First-principles data

When CsCuFe2Br8 [C2/m] is calculated with HSE06 hybrid DFT, the sizes of the largest moments within atomic spheres (Fe) is 3.91 μB and the sizes of the largest moments within atomic spheres (Br) is 0.12 μB.
We ran r²SCAN with HSE06 band edges on interstitial Sr in tetragonal SrTiO3 [I4/mcm] (in the growth that favours it most) (remark: By its imaginary polar vibration the perfect crystal would distort at 0 K, and these numbers are for the undistorted form) and found that its formation energy with Fermi level at valence band top (charge +2) is 0.09 eV, its formation energy with Fermi level at valence band top (charge +1) is 3.47 eV and its formation energy with Fermi level at valence band top (charge 0) is 6.86 eV.